{"compound": "CsH2ClF8", "space_group": "P-1", "method": "HSE", "theoretical Eg (direct) [eV]": 3.98, "theoretical E_gap with SO coupling [eV]": 3.97}
{"compound": "K6Na15Tl18H", "space_group": "Pm-3", "method": "r²SCAN", "shear modulus of elasticity [GPa]": 12.9, "tensile modulus [GPa]": 31.2, "Poisson's ratio σ": 0.21, "ρ [g/cc]": 5.83, "bulk modulus [GPa]": 18.0, "universal anisotropy index (5G_V/GR + KV/KR − 6)": 0.01}
{"compound": "Rb3WO3F3", "space_group": "R3", "method": "HSE", "theoretical min. direct gap [eV]": 6.163}
{"compound": "CaP4O11", "space_group": "Cmce", "system": "N_O, site 16g at 0.1 0.01 0.27", "method": "r2SCAN with HSE06 band edges", "ZPL (e⁻ capture at q = 0) [eV]": 4.85, "reorganization energy for electron capture by the q = 0 defect [eV]": 1.33, "mean phonon energy Eph for capture of an electron by the 0 charge state [meV]": 93, "classical barrier height Eb for radiationless electron capture at defect charge 0 [eV]": 2.32, "luminescence band maximum for radiative capture of an electron by the defect with charge 0 [eV]": 3.51, "FWHM at 300 K of the luminescence from electron capture by a centre of charge 0 [eV]": 0.85}
{"compound": "Li4MnTiW2O12", "space_group": "P1", "method": "r2SCAN+U", "theoretical bandgap [eV]": 2.0}
{"compound": "BaErCuS3", "space_group": "Cmcm", "method": "HSE", "remark": "4f levels left out", "theoretical bandgap [eV]": 2.0}
{"compound": "Nb2MoRh", "space_group": "P4/mmm", "method": "r²SCAN", "R at λ = 450 nm [%]": 60, "R at λ = 550 nm [%]": 67, "R at λ = 633 nm [%]": 69, "R at λ = 650 nm [%]": 68}
{"compound": "Hf2WGa3", "space_group": "R-3m", "method": "GGA-PBEsol", "lowest q = 0 optical phonon frequency ν_opt (minus sign if imaginary) [cm⁻¹]": 71.56}